Computed values

Crystal; Space group; Functional; Result
orthorhombic PtCo5Ti6; Immm; DFT (r2SCAN); "unit cell volume (24 atoms) 331.2 Å³; volume per atom 13.80 Å³"
tetragonal IrYC; P42/mmc; r2SCAN+rVV10; unit cell volume (6 atoms) 97.86 Å³
monoclinic Ga4InSb2P3; Cm; hybrid DFT (HSE06); "unit cell volume 490.8 Å³; number of atoms in the cell 20"
CdGa2S4; Ama2; PET-MAD-S 1.6 (machine-learned potential); unit cell volume (Z = 4) 643.1 Å³
AlB2-type NbB2; -; PET-MAD-S 1.6 (machine-learned potential); unit cell volume (Z = 1) 27.97 Å³
Sr4Cd; Pm-3m; WC; "unit cell volume (5 atoms) 231.1 Å³; volume per atom 46.22 Å³"
trigonal BiMgKI6; P312; DFT (r2SCAN); unit cell volume (Z = 1) 399.2 Å³
monoclinic C34H22S4; C2/m; rVV10; "unit cell volume 1309 Å³; number of formula units Z 2"